First-principles data

Q: What does LDA give for a (1 0 0) slab of BaSrSi [Pnma, orthorhombic] (4.2 Å thick film) (remark: doubtful: it includes the strain energy of another functional's geometry)?
A: The E_surf is 0.74 J m-2.

Q: What does r2SCAN give for Cu5AuGe2 [I4/mmm, tetragonal]?
A: The shortest Cu–Au distance is 2.66 Å, the distance between nearest copper atoms is 2.66 Å and the shortest Cu–Ge distance is 2.66 Å.

Task: estimate the HSE06 result for MoCo [P4/mmm, tetragonal] (using the MoIr cell parameters).
Answer: density of states within about 0.2 eV of the Fermi energy 0.478 states/eV per atom, spin polarization near the Fermi level 12.30 % and highest spin moment of any atom 2.038 μB

Q: What does r2SCAN give for HfSn2TiS8 [C2/m, monoclinic] (+2.4% biaxial strain parallel to (001))?
A: The total energy per atom referenced to zero strain is 7.913 meV/atom and the direction-averaged in-plane stress σip (positive for tension) is 2.333 GPa.

Q: What does r2SCAN give for Zr6CoZn [I4/mmm, tetragonal]?
A: The ρ × λ (worst axis) is 29.7 ×10⁻¹⁶ Ω m² and the current spin polarization is -11 %.

Q: What does r2SCAN give for ScFeCo2C [P4/mmm]?
A: The Vzz(Sc) is 0.81 ×10²¹ V/m², the Sc quadrupolar asymmetry parameter ηQ is 0.00, the absolute value of the nuclear quadrupole coupling constant of scandium is 4.33 MHz, the position of the highest-frequency peak in the scandium NQR spectrum is 0.928 MHz, the Vzz(Fe) is -3.99 ×10²¹ V/m² and the Fe quadrupolar asymmetry parameter ηQ is 0.00.

Task: estimate the PBEsol result for LaRu2CP [Cmcm, orthorhombic].
Answer: density of states within about 0.2 eV of the Fermi energy 0.350 states/eV per atom

Task: estimate the r2SCAN result for Y2Ir2In3 [C2/m, monoclinic].
Answer: ε1 at 633 nm 1.9 and ε″(633 nm) 14

Task: estimate the PBEsol result for Ni3H2Se [I4/mmm, tetragonal].
Answer: bulk modulus B 62 GPa

Q: What does QSGW give for K2BaMgP2 [P-4m2, tetragonal]?
A: The calculated minimum direct band gap is 1.860 eV.

Task: estimate the r2SCAN+U shifted to the HSE06 gap result for SrNi2Ti2O7 [Fmm2, orthorhombic].
Answer: index of refraction for a-polarized light (589 nm) 2.28, refractive index at 589 nm for light polarized along b 2.22 and refractive index along the c axis at 589 nm 2.22

Q: What does r2SCAN give for TiRh4Zn2Si [P4/mmm, tetragonal]?
A: The shortest Rh–Si distance is 2.54 Å, the shortest Rh–Zn distance is 2.54 Å and the shortest Ti–Rh distance is 2.63 Å.

Q: What does r2SCAN+U+rVV10 give for KMnPuBr6 [P-31c, trigonal]?
A: The electron DOS mass mde is 20 m₀, the electron effective density of states (Nc) at 300 K is 2.2e+21 cm⁻³, the energy difference from the first conduction band to the next with the same spin is 0.08 eV, the m*_DOS,h is 23 m₀, the valence band effective density of states Nv at 300 K is 2.9e+21 cm⁻³ and the ΔE to next VB (same spin) is 0.06 eV.

Q: What does r2SCAN give for Ag2Ga2TeSe3 [C2] (on the lattice of Ag2Al2TeSe3)?
A: The calculated minimum direct band gap is 0.829 eV.

Q: What does PBEsol give for K2SeSO5 [P1]?
A: The elastic Debye temperature θD is 212.6 K.

Q: What does r2SCAN with HSE06 band edges give for Sr on Ag's site in AgMnO4 [P21/c] (in equilibrium with the phases into which the crystal would decompose)?
A: The charge-state +1 formation energy (EF at the VB maximum) is -0.68 eV and the charge-state 0 formation energy (EF at the VB maximum) is 0.58 eV.

Task: estimate the r2SCAN result for TaCoGa [P-62m, hexagonal].
Answer: total spin moment (SOC included) 0.98 μB per formula unit

Task: estimate the r2SCAN+rVV10 result for C7H6O2S5 [P21, monoclinic].
Answer: n(S 3p) per atom summed over filled states 3.9 and mean energy of the filled sulfur 3p states measured from the valence band edge -3.49 eV

Task: estimate the r2SCAN shifted to the HSE06 gap result for MgH2 [Pnma].
Answer: direct-transition absorption onset at α = 1 × 10⁴ cm⁻¹ 4.49 eV, calculated absorption edge offset above Eg 1.70 eV, direct-transition absorption onset at α = 10 × 10⁴ cm⁻¹ 4.97 eV, 589 nm absorption coefficient due to k-conserving transitions 0.00 per μm and ideal solar cell efficiency η (thickness L = 0.5 μm, direct absorption) 0.0 %

Task: estimate the r2SCAN+rVV10 with HSE06 band edges result for MgSc2S4(100) covered by MoO3(100).
Answer: valence band lineup (film measured from the substrate) -0.17 eV and conduction band lineup (film measured from the substrate) 0.42 eV

Task: estimate the r2SCAN+rVV10 result for HfZr2O [Pnna, orthorhombic].
Answer: calculated energy band gap 0.00 eV

Task: estimate the HSE06 result for Mg3ZnO4 [Cmmm, orthorhombic] (using the Mg3MnO4 cell parameters) (remark: doubtful).
Answer: orientationally averaged effective hole mass (harmonic average) 4.102 m₀

Q: What does r2SCAN give for TiRh4Ir [Cmmm, orthorhombic]?
A: The mean atomic volume is 14.0 Å3/atom.

Task: estimate the r2SCAN result for HfPd6Sn [P4/mmm, tetragonal].
Answer: formation enthalpy -0.71 eV atom⁻¹